1. tetragonal ZnGa₂SiAs₄ (space group I4̄2m), at T = 600 K: r2SCAN cubic forces at classical thermal displacements percent of harmonic 23, four phonon percent of heat carrying phonons scattering 17, tunnelling percent of conductivity 2
2. orthorhombic BaGa₂O₄ (barium gallium oxide) (space group Ama2): MACE-MPA-0 (machine-learned potential) bulk modulus 72 GPa
3. Ni4BeZn3 (space group P4/mmm), (001) surface, no spin: r2SCAN surface energy 2.10 J/m2
4. tetragonal Ti-Ta-Mn-Co compound TiTaMnCo (space group P4mm): r2SCAN permittivity at 633 nm (ε1) 17, permittivity at 633 nm (ε2) 28
5. α-Si₃N₄ (space group P31c), Ba atom occupying a Si lattice site (Ba_Si), 6c (0.08, 0.51, 0): HSE06 emission width at 300 K (electron capture at charge -1) 0.72 eV
6. In4GeO8 (space group C2/m): r2SCAN (remark: doubtful) hole mass (harmonic mean over directions) 5.428 m_e
7. Ti3Os (space group Immm): r2SCAN density 8.79 g/cm³, energy above competing phases 3 meV/atom, cohesive energy 5.98 eV/atom, states at Fermi level 1.02 per eV per atom
8. rhombohedral KRb₂Cu₃P₂ (potassium rubidium copper phosphide) (space group R3̄m): LDA theoretical band gap 1.29 eV
9. monoclinic Cd₂Sn₂Sb₃P (space group C2), negative charge carriers (e⁻): r2SCAN + spin-orbit coupling (remark: The undoped crystal's own electrons and holes change the coefficient by 10 μV/K or more up to 10¹⁸ per cm³ at 600 K and up to 10¹⁹ at 900 K, and the second set's often at heavier doping and lower temperature too. Those values hang on the gap, and on giving electrons and holes the same relaxation time. r2SCAN usually makes a gap too narrow. HSE06 gives these bands a gap of 0.26 eV) Seebeck coefficient at 600 K (doping 1e+18 per cm³) -91 μV/K, Seebeck coefficient at 600 K (doping 1e+19 per cm³) -104 μV/K, Seebeck coefficient at 600 K (doping 1e+20 per cm³) -110 μV/K
10. tetragonal CuMnFeTe₄ (copper manganese iron telluride) (space group P4₁22): r2SCAN magnetisation 0.41 T, spin polarisation at Fermi level 56 %
11. orthorhombic AgInSe₂: r2SCAN+rVV10 mean electron mass 0.08 m_e
12. w-BN (space group P63mc), +0.75% shear strain between [11-20] and [1-100]: PET-OMat-S (machine-learned potential) lowest optical phonon at the zone centre (negative if imaginary) 454.5 cm⁻¹
13. C12H4Cl4S4 (space group P21/c): r2SCAN+rVV10 electrons per atom (filled shells, C 2p) 3.0, electrons per atom (filled shells, H 1s) 0.7, band centre from the valence band top (filled shells, H 1s) -6.16 eV, electrons per atom (filled shells, S 3p) 4.1, band centre from the valence band top (filled shells, S 3p) -3.10 eV, electrons per atom (filled shells, Cl 3p) 5.1
14. wurtzite AlN, Zr–Ga defect pair (Zr_Al–Ga_Al): HSE06 binding energy (positive if they attract) (Ga_Al(0) + Zr_Al(+1) → Ga_Al–Zr_Al(+1)) 0.02 eV, binding energy (positive if they attract) (Ga_Al(0) + Zr_Al(0) → Ga_Al–Zr_Al(0)) -0.01 eV, binding energy (positive if they attract) (Ga_Al(0) + Zr_Al(-1) → Ga_Al–Zr_Al(-1)) -0.04 eV
15. Nb₇Co₆ μ phase: r2SCAN field gradient Vzz (Co) 1.56 ×10²¹ V/m², field gradient's asymmetry (Co) 0.50, quadrupole coupling size (Co) 15.8 MHz, highest NQR line (Co) 3.31 MHz
16. orthorhombic Rb₅UF₉ (rubidium uranium fluoride) (space group Cmc2₁): r2SCAN+U energy above hull 0.0 meV/atom, density 4.71 g/cm³
17. CaPdAg3 (space group P21/m): r2SCAN interband ε2 (3 eV) 6.0, interband ε2 (5 eV) 5.0
18. tetragonal Ca-Y-Mg compound CaY₂Mg (space group P4/mmm): r2SCAN field gradient Vzz (Mg) 0.67 ×10²¹ V/m², field gradient's asymmetry (Mg) 0.00, quadrupole coupling size (Mg) 3.24 MHz, highest NQR line (Mg) 0.971 MHz
19. Mg3(BO3)F3 (space group P63/m), Cl on O's site: r2SCAN with HSE06 band edges emission width at 300 K (hole capture at charge -1) 1.14 eV
20. tetragonal CaAg₂F₈ (calcium silver fluoride) (space group I422), at T = 300 K: r2SCAN frequency below which heat is carried (50%) 38 cm-1, frequency below which heat is carried (90%) 145 cm-1
21. monoclinic Zr(H₂PO₄)(PO₄)·2H₂O (space group P2₁): r2SCAN+rVV10 and r2SCAN (remark: signs depend on the cell's orientation) piezoelectric stress coefficient (e14) 0.00 C/m², piezoelectric stress coefficient (e16) 0.02 C/m², piezoelectric stress coefficient (e21) 0.24 C/m², piezoelectric stress coefficient (e22) -0.05 C/m², piezoelectric stress coefficient (e23) 0.08 C/m², piezoelectric stress coefficient (e25) 0.21 C/m²
22. hexagonal Ti₂AlN (titanium aluminum nitride) (space group P6₃/mmc): r2SCAN density 4.34 g/cm³, energy above competing phases -41 meV/atom, cohesive energy 5.73 eV/atom, states at Fermi level 0.46 per eV per atom; vs measured: density = 4.3 g/cm³
23. C14H24N6O12S2Zn (space group P-1): r2SCAN+rVV10 volume 8.7 Å³/atom
24. (112̄0)-oriented rhombohedral CdInSbS surface (space group R3m), 8.8-Å-thick slab: r2SCAN surface energy 0.32 J/m2